GFN1-xTB (tight binding) predicts that Ga4P2AsSb (space group No. 160) has a volume of the unit cell (hexagonal axes) of 584.6 Å³ and a number of formula units Z of 3.